Computed values

Task: estimate the r2SCAN result for ZnCo2O3 (Cc).
Answer: density ρ 5.47 g/cm³, E_hull (compound itself excluded from the hull) 79 meV atom⁻¹ and atomization energy per atom 4.51 eV atom⁻¹

Q: What does PBEsol give for ScSbGa4Al2N8 (I-4m2)?
A: The calculated E_gap is 0.00 eV.

Q: What does r2SCAN+U give for Li2Fe3RuO8 (Cc, no. 9)?
A: The density ρ is 4.72 g/cm³ and the E_hull (compound itself excluded from the hull) is 41 meV atom⁻¹.

Task: estimate the r2SCAN result for Li2PdH2 (I4/mmm, no. 139).
Answer: mean atomic volume 9.8 Å^3/atom